Computed values

1. HfZr4N4 (I4/m): r2SCAN cell volume V (18 atoms) 240.1 Å³
2. ZnSe2 (P-421m): r2SCAN cell volume V 154.2 Å³, number of formula units Z 2
3. chalcopyrite AgGaS2 (I-42d): PBE cell volume V 354.1 Å³, number of formula units Z 4, volume per atom 22.13 Å³
4. tetragonal Re4LaCaSi4C2 (No. 123): r2SCAN cell volume V 184.9 Å³, number of atoms in the cell 12, volume per atom 15.41 Å³
5. rhombohedral Pb2SeTe (No. 166): PET-OMAD-S (machine-learned potential) cell volume V (hexagonal axes) 370.3 Å³, number of formula units Z 3
6. CuGe2Sb2 (R-3m): r2SCAN+rVV10 cell volume V (hexagonal axes, 60 atoms) 1444 Å³
7. half-Heusler AlLiGe: PBE cell volume V 221.3 Å³, number of atoms in the cell 12
8. layered double perovskite MnBi2Cs4Cl12: r2SCAN+U+rVV10 cell volume V (hexagonal axes, Z = 3) 1775 Å³
9. tetragonal TiCdRb2O4 (No. 82): LDA cell volume V (Z = 2) 277.4 Å³
10. rhombohedral Ni8MnY3 (No. 160): r2SCAN cell volume V (hexagonal axes, 36 atoms) 516.6 Å³
11. monoclinic GaAlIn4N6 (No. 8): PBE cell volume V (Z = 2) 342.6 Å³
12. orthorhombic Hf2SrSe4 (No. 63): r2SCAN+rVV10 cell volume V 670.0 Å³, number of atoms in the cell 28
13. tetragonal CaNaAs (No. 129): PBE cell volume V 183.2 Å³, number of atoms in the cell 6
14. monoclinic NiPtRu4 (No. 6): MACE-MPA-0 (machine-learned potential) cell volume V (12 atoms) 163.9 Å³, volume per atom 13.66 Å³
15. tetragonal Fe5Ge (No. 123): r2SCAN+rVV10 cell volume V (Z = 1) 72.02 Å³, volume per atom 12.00 Å³
16. rhombohedral K3RbSe2Br6Cl6 (No. 160): r2SCAN+D3(BJ) cell volume V (hexagonal axes) 1567 Å³, number of formula units Z 3